Calculated properties

At the PBEsol+DMFT level, HfNbSn in #42 shows an electronic heat capacity coefficient of 8.238 mJ/(mol K²).

At the PBEsol+DMFT level, corundum-type V2O3 in R-3c shows an electronic heat capacity coefficient of 78.35 mJ/(mol K²).

According to DFT (r2SCAN), Nb12IrPt3 in #47 has a formation energy relative to the convex hull of 0.0 meV per atom, a cohesive energy Ec of 6.80 eV per atom, a N(EF) of 1.07 per eV per atom, a γ_band of 40.3 mJ/(mol K²), a D_calc of 11.4 g/cc and a formation energy with SOC of -0.477 eV per atom.

At the PBEsol+DMFT level, D019 Co3Mo shows an electronic heat capacity coefficient of 16.508 mJ/(mol K²).

According to DFT (r2SCAN), Ti5WAl4 in #123 has a formation energy relative to the convex hull of 67 meV per atom, a cohesive energy Ec of 4.89 eV per atom, a N(EF) of 0.52 per eV per atom, a γ_band of 12.3 mJ/(mol K²), a D_calc of 5.48 g/cc and a formation energy with SOC of -0.312 eV per atom.

At the PBEsol+DMFT level, NbCo4Ru5 in P4/mmm shows an electronic heat capacity coefficient of 59.25 mJ/(mol K²).

At the DFT (r2SCAN) level, HfNb11 in #65 shows a formation energy relative to the convex hull of 22 meV per atom, a cohesive energy Ec of 6.40 eV per atom, a N(EF) of 1.40 per eV per atom, a γ_band of 39.6 mJ/(mol K²), a D_calc of 9.06 g/cc and a formation energy with SOC of 0.020 eV per atom.

According to DFT (r2SCAN), Sc4ZnSnN2 in #187 has a formation energy relative to the convex hull of 137 meV per atom, a cohesive energy Ec of 5.07 eV per atom, a N(EF) of 0.58 per eV per atom, a γ_band of 10.96 mJ/(mol K²), a D_calc of 4.97 g/cc and a formation energy with SOC of -1.264 eV per atom.

According to DFT (r2SCAN), Mg2AgAu4Zn in P4/mmm has a formation energy relative to the convex hull of 4 meV per atom, a cohesive energy Ec of 3.07 eV per atom, a N(EF) of 0.25 per eV per atom, a γ_band of 4.80 mJ/(mol K²), a D_calc of 12.37 g/cc and a formation energy with SOC of -0.395 eV per atom.

At the DFT (r2SCAN) level, La2PtAg in #11 shows a formation energy relative to the convex hull of 17 meV per atom, a cohesive energy Ec of 4.88 eV per atom, a N(EF) of 0.88 per eV per atom, a γ_band of 8.28 mJ/(mol K²), a D_calc of 8.96 g/cc and a formation energy with SOC of -0.764 eV per atom.

At the PBEsol+DMFT at 600 K with a fixed double counting level, TaNiB in P-62m shows a minimum of the magnetic-ion character at the VBM and at the CBM (DMFT, 0 if gapless or if the gap is set by a wide band) of 0.00 % and an electronic heat capacity coefficient by DMFT of 1.8 mJ/(mol K²).

According to DFT (r2SCAN), ScPd7Sb2 in #139 has a formation energy relative to the convex hull of 33 meV per atom, a cohesive energy Ec of 4.39 eV per atom, a N(EF) of 0.28 per eV per atom, a γ_band of 6.7 mJ/(mol K²), a D_calc of 9.64 g/cc and a formation energy with SOC of -0.598 eV per atom.

According to DFT (r2SCAN), Tl3FeO6 in Cmc21 has a formation energy relative to the convex hull of 75 meV per atom, a cohesive energy Ec of 3.73 eV per atom, a N(EF) of 0.04 per eV per atom, a γ_band of 0.9 mJ/(mol K²), a D_calc of 9.31 g/cc and a formation energy with SOC of -0.904 eV per atom.

According to DFT (r2SCAN), SbO(AsO4) in #19 has a phonon contribution to the entropy (T = 50 K) of 7.7 J/(mol K), a phonon contribution to the entropy (T = 100 K) of 29.4 J/(mol K), a phonon contribution to the entropy (T = 200 K) of 79.1 J/(mol K), a phonon contribution to the entropy (T = 298 K) of 122.5 J/(mol K), a phonon contribution to the entropy (T = 600 K) of 221.2 J/(mol K) and a phonon contribution to the entropy (T = 1000 K) of 303.8 J/(mol K).

According to PBEsol+DMFT, AgAuNiSn in #156 has an electronic heat capacity coefficient of 4.216 mJ/(mol K²).

At the DFT (r2SCAN) level, Tb(SeO3)Cl in #62 shows a phonon contribution to the entropy (T = 50 K) of 19.8 J/(mol K), a phonon contribution to the entropy (T = 100 K) of 56.4 J/(mol K), a phonon contribution to the entropy (T = 200 K) of 117.0 J/(mol K), a phonon contribution to the entropy (T = 298 K) of 162.0 J/(mol K), a phonon contribution to the entropy (T = 600 K) of 253.8 J/(mol K) and a phonon contribution to the entropy (T = 1000 K) of 327.0 J/(mol K).

According to DFT (r2SCAN), ZrNbCN in P4/mmm has a standard entropy at 298.15 K of 75.36 J/(mol K).

According to DFT (r2SCAN), Al2SiS in #122 has a heat capacity Cv at 50 K of 13.6 J/(mol K), a heat capacity Cv at 100 K of 38.4 J/(mol K), a heat capacity Cv at 200 K of 71.2 J/(mol K), a heat capacity Cv at 298 K of 84.4 J/(mol K), a heat capacity Cv at 600 K of 95.6 J/(mol K) and a heat capacity Cv at 1000 K of 98.0 J/(mol K).

According to DFT (r2SCAN), BiScIrO6 in P-31c has a heat capacity Cv at 50 K of 36.0 J/(mol K), a heat capacity Cv at 100 K of 77.4 J/(mol K), a heat capacity Cv at 200 K of 141.3 J/(mol K), a heat capacity Cv at 298 K of 175.5 J/(mol K), a heat capacity Cv at 600 K of 209.7 J/(mol K) and a heat capacity Cv at 1000 K of 218.7 J/(mol K).

According to DFT (r2SCAN), HfCoAl4 in #51 has a formation energy relative to the convex hull of 124 meV per atom, a cohesive energy Ec of 4.59 eV per atom, a N(EF) of 0.57 per eV per atom, a γ_band of 8.04 mJ/(mol K²), a D_calc of 6.17 g/cc and a formation energy with SOC of -0.349 eV per atom.

According to DFT (r2SCAN), MgAg4Ga4 in #12 has a formation energy relative to the convex hull of 76 meV per atom, a cohesive energy Ec of 2.71 eV per atom, a N(EF) of 0.33 per eV per atom, a γ_band of 7.11 mJ/(mol K²) and a D_calc of 7.61 g/cc.

According to DFT (r2SCAN), Ti4PdIn in P4/mmm has a formation energy relative to the convex hull of 22 meV per atom, a cohesive energy Ec of 4.52 eV per atom, a N(EF) of 0.61 per eV per atom, a γ_band of 8.64 mJ/(mol K²) and a D_calc of 6.63 g/cc.

According to PBEsol+DMFT, Sc6ZrTiO2 in #8 (at the lattice parameters of Sc6HfZrO2) has an electronic heat capacity coefficient of 35.87 mJ/(mol K²).

At the r2SCAN+U level, MnPtF6 in R-3 shows a theoretical density at a temperature of 300 K of 5.59 g/cc, a static bulk modulus of 25 GPa, a bulk modulus at 0 K of 23 GPa, a bulk modulus at room temperature of 20 GPa, a constant-pressure heat capacity at room temperature of 167.2 J/(mol K) and a gravimetric heat capacity (T = 300 K) of 0.459 J/(g K). When MnPtF6 (R-3) is measured, the density is 5.64 g/cm³ (LiSbF6 type, powder).